First-principles data

LaIr2Si2N (I4/mmm) | r²SCAN | electrons per atom (filled shells, Si 3p): 2.3 | band centre from the Fermi level (filled shells, Si 3p): -5.16 eV | electrons per atom (filled shells, N 2p): 4.4 | band centre from the Fermi level (filled shells, N 2p): -5.27 eV
ScHfW4 (F-43m) | r²SCAN | electrons per atom (filled shells, Sc 3d): 1.8 | band centre from the Fermi level (filled shells, Sc 3d): -1.29 eV | electrons per atom (filled shells, Hf 5d): 3.0 | band centre from the Fermi level (filled shells, Hf 5d): -1.48 eV | electrons per atom (filled shells, W 5d): 5.0 | band centre from the Fermi level (filled shells, W 5d): -2.13 eV
CeGdGa2I2 (P3m1) | r²SCAN+rVV10 | electrons per atom (filled shells, Ga 4s): 1.0 | band centre from the Fermi level (filled shells, Ga 4s): -6.63 eV | electrons per atom (filled shells, Ga 4p): 2.3 | band centre from the Fermi level (filled shells, Ga 4p): -2.45 eV | electrons per atom (filled shells, I 5p): 5.2 | band centre from the Fermi level (filled shells, I 5p): -3.77 eV
Cr3GaC (Pm-3m) | r²SCAN | electrons per atom (filled shells, C 2p): 3.3 | band centre from the Fermi level (filled shells, C 2p): -4.87 eV
C15H14O5 (P-1) | r²SCAN+rVV10 | electrons per atom (filled shells, C 2p): 2.7 | band centre from the valence band top (filled shells, C 2p): -5.43 eV | electrons per atom (filled shells, H 1s): 0.6 | band centre from the valence band top (filled shells, H 1s): -6.01 eV | electrons per atom (filled shells, O 2p): 4.3 | band centre from the valence band top (filled shells, O 2p): -4.89 eV
AgZnGaAl2 (P21/m) | r²SCAN | electrons per atom (filled shells, Ga 4p): 2.2 | band centre from the Fermi level (filled shells, Ga 4p): -4.18 eV | electrons per atom (filled shells, Al 3p): 2.3 | band centre from the Fermi level (filled shells, Al 3p): -4.15 eV
BaZn2Ga6 (P4/mmm) | r²SCAN | electrons per atom (filled shells, Ba 5p): 5.9 | band centre from the Fermi level (filled shells, Ba 5p): -13.71 eV | electrons per atom (filled shells, Zn 3d): 10 | band centre from the Fermi level (filled shells, Zn 3d): -7.62 eV | electrons per atom (filled shells, Ga 4s): 1.3 | band centre from the Fermi level (filled shells, Ga 4s): -5.58 eV
GaAl2Te3 (C2/m) | r²SCAN+rVV10 | electrons per atom (filled shells, Ga 4s): 1.2 | band centre from the valence band top (filled shells, Ga 4s): -6.48 eV | electrons per atom (filled shells, Ga 4p): 1.9 | electrons per atom (filled shells, Al 3p): 1.9 | electrons per atom (filled shells, Te 5s): 1.7 | band centre from the valence band top (filled shells, Te 5s): -11.08 eV
Y8Zn2Ga (C2/m) | r²SCAN | electrons per atom (filled shells, Ga 4p): 2.6 | band centre from the Fermi level (filled shells, Ga 4p): -1.87 eV
La4Bi3N2 (C2/m) | r²SCAN+rVV10 | electrons per atom (filled shells, Bi 6p): 3.5 | band centre from the Fermi level (filled shells, Bi 6p): -1.45 eV | electrons per atom (filled shells, N 2p): 3.8 | band centre from the Fermi level (filled shells, N 2p): -2.03 eV
Sr4Ta2O9 (P-3c1) | r²SCAN | electrons per atom (filled shells, Ta 5d): 2.4 | band centre from the valence band top (filled shells, Ta 5d): -3.17 eV | electrons per atom (filled shells, O 2p): 5.1 | band centre from the valence band top (filled shells, O 2p): -1.80 eV
Sr2Zn3In5 (Ibam) | r²SCAN | electrons per atom (filled shells, Zn 3d): 10 | band centre from the Fermi level (filled shells, Zn 3d): -7.52 eV | electrons per atom (filled shells, In 5s): 1.3 | band centre from the Fermi level (filled shells, In 5s): -5.63 eV | electrons per atom (filled shells, In 5p): 2.8 | band centre from the Fermi level (filled shells, In 5p): -2.62 eV
Yb4Os7Ge6 (Im-3m) | r²SCAN | electrons per atom (filled shells, Ge 4s): 1.2 | band centre from the Fermi level (filled shells, Ge 4s): -9.08 eV | electrons per atom (filled shells, Ge 4p): 2.7 | band centre from the Fermi level (filled shells, Ge 4p): -3.43 eV
C10H8Cl2N2S2Si (P-1) | r²SCAN+rVV10 | electrons per atom (filled shells, N 2p): 3.5 | band centre from the valence band top (filled shells, N 2p): -5.81 eV | electrons per atom (filled shells, H 1s): 0.7 | band centre from the valence band top (filled shells, H 1s): -6.22 eV | electrons per atom (filled shells, Si 3p): 1.4 | band centre from the valence band top (filled shells, Si 3p): -4.88 eV
LaPtGaAl2 (I4mm) | r²SCAN | electrons per atom (filled shells, Ga 4s): 1.1 | band centre from the Fermi level (filled shells, Ga 4s): -6.39 eV | electrons per atom (filled shells, Ga 4p): 2.3 | band centre from the Fermi level (filled shells, Ga 4p): -2.59 eV | electrons per atom (filled shells, Al 3p): 2.0 | band centre from the Fermi level (filled shells, Al 3p): -3.38 eV
La2PdSn4 (Amm2) | r²SCAN | electrons per atom (filled shells, Sn 5s): 1.4 | band centre from the Fermi level (filled shells, Sn 5s): -7.26 eV | electrons per atom (filled shells, Sn 5p): 2.7 | band centre from the Fermi level (filled shells, Sn 5p): -2.34 eV